Calculated properties

Crystal & Space group & System & Method & Remark & Conduction band minimum below the vacuum level [eV] & observed \\
\hline
GeBiSbTe4 & R3m & sheet, 1 layer & DFT-LDA & doubtful & 4.37 & - \\
GaAlNP & P3m1 & (11-20) surface, 8.6 Å film & MS2 & - & 3.71 & - \\
Sc4Te3Se3 & - & sheet & WC & - & 4.87 & - \\
Li$_2$BaGeS$_4$ & I$\bar{4}$2m & (100) surface, 10.0 Å thick film & r2SCAN+D3(BJ) & - & 3.65 & - \\
hexagonal-diamond Ge & P63/mmc & (10-11) surface, 7.7 Å film, hydrogen-capped & r2SCAN meta-GGA & - & 3.41 & - \\
baddeleyite-type titanium dioxide & - & (001) surface, 10.0 Å thick film & DFT-LDA & - & 5.41 & TiO2 (rutile, P42/mnm): surface electron affinity = 4 eV (single crystal, vacuum-reduced n-type, derived using Au work function 4.9 eV, Au Schottky barrier height) \\
hafnium disulfide & - & free-standing 2D crystal & r2SCAN meta-GGA & - & 5.81 & - \\
Al$_2$PAs & P3m1 & (11$\bar{2}$0) surface, 15.7 Å thick film & HSE06@PBE & - & 3.57 & - \\
MnZnOS & P3m1 & (11-20) surface, 7.3 Å film & DFT (PBE) & - & 3.79 & - \\
Zn$_3$MgS$_2$Se$_2$ & P3m1 & (11$\bar{2}$0) surface, 4.0 Å thick film & r2SCAN+D3(BJ)-ATM & - & 3.07 & - \\
wurtzite aluminum antimonide & - & (11$\bar{2}$0) surface, 8.7 Å thick film & DFT (PBEsol) & - & 3.83 & AlSb (zincblende, F-43m): surface electron affinity = 3.65 eV \\